Simulation summary

formula, space group, case, theory, remark, result, lab value
AgZnGaS3, Cm, -, r2SCAN + SOC, -, "undoped Seebeck coefficient (best conducting, 900 K) -239 μV/K; undoped Seebeck coefficient (second, 900 K) -669 μV/K; undoped Seebeck coefficient (third, 900 K) -707 μV/K", -
C12H18O5, P-1, -, r2SCAN+rVV10, -, volume 8 Å³/atom, -
ScRu4B4, I41/acd, -, DFT (r2SCAN), -, nearest neighbours (B–B) 1.77 Å; nearest neighbours (Ru–B) 2.11 Å; nearest neighbours (Sc–Ru) 2.83 Å, -
Co4NiPt3, Immm, -, DFT (r2SCAN), -, nearest neighbours (Co–Co) 2.47 Å; nearest neighbours (Co–Pt) 2.55 Å; nearest neighbours (Ni–Pt) 2.63 Å, -
Au2InGaO6, C2/c, -, DFT (r2SCAN), -, energy above hull 69 meV/atom; cohesive energy 3.92 eV/atom; density 9.40 g/cm³; formation energy with spin-orbit coupling -1.025 eV/atom, -
CuIn7Se10, P1, -, hybrid DFT (HSE06), -, calculated band gap 1.4 eV, -
CsHg2VCl8, P-1, -, r2SCAN+rVV10, -, largest spin moment within a sphere 1.69 μB, -
titanium dioxide(H), -, -, DFT (r2SCAN), -, formation energy -3.3 eV/atom, "TiO2 (phase not stated): formation enthalpy -944.7 kJ/mol, or -3.264 eV/atom (298 K)"
Rb2Os3TaO12, R-3m, -, DFT (r2SCAN), -, cohesive energy with spin-orbit coupling 5.40 eV/atom, -
Ag2ZnSiTe4, I-42m, -, r2SCAN+rVV10 and r2SCAN, -, mean longitudinal polar phonon 22 meV, -
Ba3Zn2P4, C2/m, -, Boltzmann equation in r2SCAN, without scattering by electrons, ratio of the best direction's lattice thermal conductivity to the worst's at 300 K by the Boltzmann equation in r2SCAN 1.43; lattice thermal conductivity in r2SCAN at 300 K in the worst direction 1.72 W/(m K); mean lattice thermal conductivity at 300 K by the Boltzmann equation in r2SCAN 2.06 W/(m K), -
SrGeSeO6, P312, -, DFT (r2SCAN), -, rms displacement along one axis at 298 K (Sr) 0.083 Å; rms displacement along one axis at 298 K (Ge) 0.064 Å; rms displacement along one axis at 298 K (Se) 0.060 Å; rms displacement along one axis at 298 K (O) 0.080 Å, -
Ba6Al2O8(O2), I4/m, (100) surface, r2SCAN+rVV10, -, surface energy 0.8 J/m2, -
La3AsSe6, Cmc21, -, r2SCAN+rVV10, -, electron effective mass 1.40 m_e, -
V2Mo3, R-3m, -, DFT (r2SCAN), -, volume 15 Å³/atom, -
C12H16N2O12, P-1, -, hybrid DFT (HSE06), -, calculated band gap 4.5 eV, -